Simulation summary

[r2SCAN+rVV10] BiSiTe3 (R-3): mean phonon frequency ⟨ω⟩ for Bi atoms = 70 1/cm, mean phonon frequency ⟨ω⟩ for Si atoms = 326 1/cm, mean phonon frequency ⟨ω⟩ for Te atoms = 95 1/cm
[r²SCAN] Y4SeS2 (R-3m), (10-11) surface, 10.0 Å film: mean NN distance = 2.695 Å, film thickness (nucleus to nucleus) = 9.503 Å, closest atom–atom distance = 2.611 Å
[r²SCAN] Zn2SnSiP4 (I-4): atomic volume = 20.7 Å³ per atom
[a dielectric-dependent hybrid + SOC] BaSnO3/BaHf0.75Ti0.25O3 heterostructure, coherently strained to (001)-oriented BaSnO3 (remark: this method failed a lab check: barrier for electrons): Ec(second layer) - Ec(first layer) = 1.646 eV